First-principles data

Crystal	Space group	Method	Result
BAl₃Sb₄	Pmm2, no. 25	PBEsol	volume of the unit cell 201.6 Å³; number of formula units Z 1
silicon disulfide	C2, no. 5	TM	cell volume V (24 atoms) 636.2 Å³; volume per atom 26.51 Å³
BaSrZrTiO6	Pmm2	PBEsol	unit cell volume 268.5 Å³; number of atoms in the cell 20
CdGa7	Fm-3m	r2SCAN	unit cell volume 590.8 Å³; number of formula units Z 4; volume per atom 18.46 Å³
RePr₃O₇	Cmcm, no. 63	r2SCAN	unit cell volume (44 atoms) 632.3 Å³
CoCu₃Cl₂F₆	C2/m, no. 12	r2SCAN+U	cell volume V 334.8 Å³; number of atoms in the cell 24; volume per atom 13.95 Å³
Dy₃CS₂	C2/m, no. 12	r2SCAN	volume of the conventional unit cell (24 atoms) 469.2 Å³; volume per atom 19.55 Å³
PtAl	P-6m2	revPBE	unit cell volume 31.01 Å³; number of atoms in the cell 2; volume per atom 15.50 Å³
Sc2Pd3Al9	C2/c	r2SCAN	volume of the unit cell (Z = 4) 907.2 Å³
InBAsSb	Pm, no. 6	r2SCAN	unit-cell volume (Z = 2) 185.0 Å³; volume per atom 23.13 Å³
Ni₈GeSi₇	Pm, no. 6	SevenNet-0 (machine-learned potential)	cell volume V 197.9 Å³; number of formula units Z 1
Al₂GaInP₂SbAs	Cm, no. 8	PBEsol	cell volume (16 atoms) 386.1 Å³
Co₃TaSi₅	I4̄m2, no. 119	PET-OMat-S (machine-learned potential)	unit cell volume (Z = 2) 246.0 Å³; volume per atom 13.67 Å³
Nb₄KO₅F	P4/mmm, no. 123	PBEsol	volume of the unit cell (Z = 1) 142.8 Å³
Ru₃PdSiGe₃	Pm, no. 6	PBEsol	volume of the unit cell (8 atoms) 115.7 Å³
Sn₁₂GdSr₂RbO₁₆	P3, no. 143	r2SCAN	unit cell volume (Z = 1) 604.5 Å³